When a La-site vacancy in potassium lanthanum sulfide (R-3m) (growth conditions most conducive to defect formation) is calculated with r2SCAN+rVV10 with HSE06 band edges (remark: further charges may be stable), the defect formation energy with E_F halfway between the VBM and CBM is 2.62 eV. We ran r2SCAN with HSE06 band edges on an O-on-Sb antisite in Sr3SbBO3 (P63/mmc) (growth conditions most conducive to defect formation) and found that its defect formation energy with E_F halfway between the VBM and CBM is 2.69 eV. We ran r2SCAN with HSE06 band edges on a Be substitutional on Al in Rh2O3(II)-type alumina (growth conditions most conducive to defect formation) (remark: further charges may be stable) and found that its defect formation energy with E_F halfway between the VBM and CBM is 2.23 eV. We ran r2SCAN+rVV10 with HSE06 band edges on a F substitutional on S in Rb2GeS3 (C2/m) (4i site, fractional coordinates 0.39, 0, 0.59, growth regime where this defect forms most readily) and found that its defect formation energy with E_F halfway between the VBM and CBM is 0.75 eV.